DFT results

LaPdAu<sub>2</sub> (R3m) was studied in hybrid DFT (HSE06), where its atomic volume equals 22.3 Å^3/atom.
Within r2SCAN+rVV10, LaOSe (Cmce) is found to have an atomic volume of 20.7 Å^3/atom.
Within DFT-PBEsol, TiGeAs (I4mm) is found to have an atomic volume of 15.6 Å^3/atom.
Within SevenNet-0 (machine-learned potential), La<sub>4</sub>AgSe<sub>7</sub> (C2/m) is found to have an atomic volume of 28.5 Å^3/atom.
Within DFT-PBEsol, Mn<sub>5</sub>B<sub>2</sub> (C2/c) is found to have an atomic volume of 9.1 Å^3/atom.
Within r2SCAN+D3(BJ), C4H10Br2AuN10 (P-1) is found to have an atomic volume of 11.5 Å^3/atom.
Co<sub>2</sub>NiCu (R3m) was studied in DFT (r2SCAN), where its atomic volume equals 10.8 Å^3/atom.
HfNbTa<sub>2</sub>Ge<sub>2</sub> (Cmcm) (at 2.5 GPa) was studied in hybrid DFT (HSE06), where its atomic volume equals 17.5 Å^3/atom.